## PaMoO5 (space group C2/c)
hybrid DFT (HSE06) results
calculated band gap: 1.1 eV

## CoPtNiSi3 (space group Pmm2)
hybrid DFT (HSE06) results
calculated band gap: 0.0 eV

## ferroelectric LiNbO3 (space group R3c), at 3 GPa
DFT (PBEsol) results
calculated band gap: 3.5 eV
observed: LiNbO3 (R3c) at ambient pressure: band gap = 4.0 eV (approximate value)

## PdNiCu<sub>2</sub> (space group R-3m), (10-10) facet, film thickness 4.5 Å
DFT (r2SCAN) results
calculated band gap: 0.0 eV

## Rb<sub>2</sub>K<sub>2</sub>AgAuP<sub>2</sub> (space group C2), 1/1 superlattice
PBEsol+D3(BJ) results
calculated band gap: 1.0 eV

## Nb<sub>3</sub>Zn<sub>2</sub> (space group I4/mmm)
hybrid DFT (HSE06) results
calculated band gap: 0.0 eV

## YbAsO4 (space group I41/amd)
DFT (r2SCAN) results
remark: 4f levels left out
calculated band gap: 4.6 eV

## TaMo<sub>2</sub> (space group P6<sub>3</sub>/mmc), at the lattice parameters of TaCr<sub>2</sub>
hybrid DFT (HSE06) results
calculated band gap: 0.0 eV

## Sr<sub>2</sub>ZnMoN<sub>4</sub> (space group Pmmn)
hybrid DFT (HSE06) results
calculated band gap: 2.4 eV

## Y2Si3N6 (space group C2/m)
hybrid DFT (HSE06) results
calculated band gap: 3.3 eV

## BaGaWO5 (space group C2/c)
hybrid DFT (HSE06) results
calculated band gap: 1.1 eV

## Cu4MnSe4 (space group I-42m)
hybrid DFT (HSE06) results
calculated band gap: 0.0 eV

## KAcRhO<sub>3</sub> (space group C2/m)
hybrid DFT (HSE06) results
calculated band gap: 0.0 eV

## Fe<sub>2</sub>O<sub>2</sub>(OH)<sub>2</sub>·H<sub>2</sub>O (space group P2<sub>1</sub>)
r2SCAN+U+rVV10 results
calculated band gap: 2.2 eV

## FePt<sub>3</sub>O<sub>8</sub> (space group P6<sub>3</sub>mc)
hybrid DFT (HSE06) results
calculated band gap: 0.3 eV

## Ti<sub>2</sub>PoO<sub>6</sub> (space group Pbcn)
r2SCANh results
calculated band gap: 3.7 eV